Computed values

CaTiIrGa [F-43m, cubic]
functional: DFT-PBEsol
unit-cell volume: 259.7 Å³
number of atoms in the cell: 16
volume per atom: 16.23 Å³

Bi3O4Cl [P4/mmm]
functional: AM05
unit-cell volume (Z = 1): 139.2 Å³

ε-Cu3Sn [Pmmn, orthorhombic]
functional: BLYP
unit-cell volume: 125.8 Å³
number of atoms in the cell: 8

NaCeNiS3 [Cmcm]
functional: DFT-r2SCAN
unit-cell volume (24 atoms): 524.9 Å³

MoPd2 [R-3m]
functional: DFT-HSE06
unit-cell volume (hexagonal axes, 9 atoms): 134.3 Å³
volume per atom: 14.93 Å³

TaWMo2S8 [P3m1]
functional: HSE06+D3(BJ)
unit-cell volume: 204.6 Å³
number of formula units Z: 1
volume per atom: 17.05 Å³

Fe2Co3Ni3 [Fmmm]
functional: PET-OMat-S (machine-learned potential)
unit-cell volume: 351.8 Å³
number of formula units Z: 4
volume per atom: 10.99 Å³

ZnNi5 [R32, rhombohedral]
functional: DFT-r2SCAN
unit-cell volume (hexagonal axes, Z = 3): 195.4 Å³
volume per atom: 10.86 Å³

CuZn3 [I4/mmm, tetragonal]
functional: DFT-HSE06
unit-cell volume: 110.1 Å³
number of formula units Z: 2

AlGaF6 [R-3, rhombohedral]
functional: DFT-PBE
unit-cell volume (hexagonal axes): 290.9 Å³
number of formula units Z: 3

Ni6SnSe2 [I4mm, tetragonal]
functional: DFT-r2SCAN
unit-cell volume (Z = 2): 249.5 Å³

rock-salt lithium hydride
functional: DFT-PBEsol
unit-cell volume: 63.04 Å³
number of atoms in the cell: 8

WCrPd4 [P4/mmm, tetragonal]
functional: PET-OMat-S (machine-learned potential)
remark: not the ground state
unit-cell volume: 88.78 Å³
number of formula units Z: 1
volume per atom: 14.80 Å³

LuNb3O6 [P6322, hexagonal]
functional: DFT-r2SCAN
unit-cell volume (20 atoms): 249.4 Å³

Ti2VMoN2 [Imm2, orthorhombic]
functional: DFT-r2SCAN
unit-cell volume: 143.1 Å³
number of formula units Z: 2

ZrAl2 [P6222]
functional: DFT-PBEsol
unit-cell volume: 169.5 Å³
number of atoms in the cell: 9